DFT-LDA run on Al2IrRh (No. 123) finished: electronic density of states near the Fermi level (within about 0.2 eV) = 0.252 states/eV per atom, average Fermi velocity = 4.711 10⁵ m/s
r²SCAN run on body-centered cubic molybdenum finished: electronic density of states near the Fermi level (within about 0.2 eV) = 0.570 states/eV per atom, average Fermi velocity = 8.417 10⁵ m/s
GGA-PBE run on Mo2WHfN4 (No. 10), biaxial ε∥ = +0.5%, (100) plane finished: electronic density of states near the Fermi level (within about 0.2 eV) = 0.447 states/eV per atom, strain-induced change in total energy = 1.053 meV per atom, average in-plane stress (σxx + σyy)/2 (tensile > 0) = 3.373 GPa
DFT-LDA run on AlAu2Ti (No. 225), lattice parameters set to ScAu2Al values finished: electronic density of states near the Fermi level (within about 0.2 eV) = 0.608 states/eV per atom
GGA-PBEsol run on Sn2CSi5 (No. 111) finished: electronic density of states near the Fermi level (within about 0.2 eV) = 0.326 states/eV per atom
r²SCAN run on anti-CdI2-type tantalum hemicarbide, +2% [0001] uniaxial strain finished: electronic density of states near the Fermi level (within about 0.2 eV) = 0.225 states/eV per atom, strain-induced change in total energy = 7.789 meV per atom, axial stress under uniaxial loading (tensile positive) = 8.851 GPa
r²SCAN run on Nb4Si2CN (P-3m1), on the lattice of Nb4Al2CN finished: electronic density of states near the Fermi level (within about 0.2 eV) = 0.538 states/eV per atom
GGA-PBEsol run on Ru2NbTi (No. 123) finished: electronic density of states near the Fermi level (within about 0.2 eV) = 0.756 states/eV per atom, average Fermi velocity = 3.493 10⁵ m/s, Voigt–Reuss–Hill shear modulus = 90.74 GPa, Hill-averaged Young's modulus = 242.3 GPa, elastic constant C11 = 380.5 GPa, elastic constant C12 = 155.3 GPa
r²SCAN run on Co2RuMo (No. 123) finished: electronic density of states near the Fermi level (within about 0.2 eV) = 0.688 states/eV per atom, average Fermi velocity = 3.713 10⁵ m/s, Drude ħω_p (rms average over x, y and z) = 5.117 eV, bare in-plane plasma frequency ωp,ab = 4.747 eV, intraband plasma frequency ωp (E ∥ c) = 5.784 eV, ρ × λ (directional average) = 9.375 10⁻¹⁶ Ω m²
rev-vdW-DF2 run on tetragonal LaC2 (I4/mmm), -1% biaxial strain in the (001) plane finished: electronic density of states near the Fermi level (within about 0.2 eV) = 0.333 states/eV per atom, average Fermi velocity = 7.361 10⁵ m/s
GGA-PBE run on δ-AuSn (P63/mmc), +2% biaxial strain in the (11-20) plane finished: electronic density of states near the Fermi level (within about 0.2 eV) = 0.348 states/eV per atom, average Fermi velocity = 10.98 10⁵ m/s, strain-induced change in total energy = 3.942 meV per atom, average in-plane stress (σxx + σyy)/2 (tensile > 0) = 1.427 GPa
revPBE run on AuCu3-type Sn3Y (No. 221) (remark: doubtful) finished: electronic density of states near the Fermi level (within about 0.2 eV) = 0.512 states/eV per atom
r²SCAN run on Ta2ZrC3 (No. 164) finished: electronic density of states near the Fermi level (within about 0.2 eV) = 0.275 states/eV per atom
r²SCAN run on PdAl (P213) finished: electronic density of states near the Fermi level (within about 0.2 eV) = 0.233 states/eV per atom
r²SCAN run on B2 IrAl (Pm-3m), at 8 GPa (remark: doubtful) finished: electronic density of states near the Fermi level (within about 0.2 eV) = 0.190 states/eV per atom
DFT-LDA run on Hg2AsI (No. 160), freestanding sheet, 2-layer stack finished: electronic density of states near the Fermi level (within about 0.2 eV) = 0.100 states/eV per atom
GGA-PBE run on Al2PtTa (No. 139) finished: electronic density of states near the Fermi level (within about 0.2 eV) = 0.588 states/eV per atom, average Fermi velocity = 3.534 10⁵ m/s
DFT-LDA run on inverse perovskite InSc3N finished: electronic density of states near the Fermi level (within about 0.2 eV) = 0.438 states/eV per atom
GGA-PBEsol run on D022 Pd3Nb (No. 139) finished: electronic density of states near the Fermi level (within about 0.2 eV) = 0.465 states/eV per atom, average Fermi velocity = 4.591 10⁵ m/s, bare in-plane plasma frequency ωp,ab = 4.806 eV, intraband plasma frequency ωp (E ∥ c) = 3.694 eV, basal-plane resistivity scaling figure of merit (ρ0λ) = 11.65 10⁻¹⁶ Ω m², out-of-plane (c-axis) ρλ product = 17.99 10⁻¹⁶ Ω m²
DFT-LDA run on VNb2N3 (P-6m2) finished: electronic density of states near the Fermi level (within about 0.2 eV) = 0.151 states/eV per atom
PBEsol+SOC run on white tin (tin), biaxial ε∥ = -2.4%, (001) plane finished: electronic density of states near the Fermi level (within about 0.2 eV) = 0.439 states/eV per atom, average Fermi velocity = 12.86 10⁵ m/s
AM05 run on Pb2Pd3Se2 (No. 166) finished: electronic density of states near the Fermi level (within about 0.2 eV) = 0.431 states/eV per atom
r²SCAN run on ordered Ta0.5Nb0.5N (No. 187) (remark: doubtful) finished: electronic density of states near the Fermi level (within about 0.2 eV) = 0.045 states/eV per atom
GGA-PBE run on GeSi4C (Imm2) finished: electronic density of states near the Fermi level (within about 0.2 eV) = 0.068 states/eV per atom
GGA-PBE run on CsCl-type RuZr finished: electronic density of states near the Fermi level (within about 0.2 eV) = 0.314 states/eV per atom, average Fermi velocity = 6.586 10⁵ m/s
DFT-LDA run on A15 Ta3Si (Pm-3n) finished: electronic density of states near the Fermi level (within about 0.2 eV) = 1.059 states/eV per atom
r²SCAN run on elemental silver (No. 229) (remark: doubtful) finished: electronic density of states near the Fermi level (within about 0.2 eV) = 0.271 states/eV per atom
GGA-PBEsol run on Ni2GeSi (Pmm2) finished: electronic density of states near the Fermi level (within about 0.2 eV) = 0.295 states/eV per atom, average Fermi velocity = 5.890 10⁵ m/s, Voigt–Reuss–Hill shear modulus = 63.16 GPa, Hill-averaged Young's modulus = 168.9 GPa, Drude ħω_p (rms average over x, y and z) = 5.340 eV, ρ × λ (directional average) = 12.62 10⁻¹⁶ Ω m²
GGA-PBEsol run on MoPt2-type VPt2 (Immm) finished: electronic density of states near the Fermi level (within about 0.2 eV) = 0.680 states/eV per atom, average Fermi velocity = 4.671 10⁵ m/s, Voigt–Reuss–Hill shear modulus = 133.3 GPa, Hill-averaged Young's modulus = 345.1 GPa, Poisson's ratio (Voigt–Reuss–Hill average) = 0.295, speed of sound (longitudinal, polycrystalline) = 5.154 km/s
DFT-LDA run on hafnium trialuminide (No. 139), lattice parameters set to TiAl3 values finished: electronic density of states near the Fermi level (within about 0.2 eV) = 0.301 states/eV per atom, average Fermi velocity = 6.475 10⁵ m/s
GGA-PBE run on TiTaC (No. 156), lattice parameters set to TaVC values finished: electronic density of states near the Fermi level (within about 0.2 eV) = 0.847 states/eV per atom, average Fermi velocity = 3.065 10⁵ m/s
rev-vdW-DF2 run on Zr3CN2 (I4/mmm) finished: electronic density of states near the Fermi level (within about 0.2 eV) = 0.276 states/eV per atom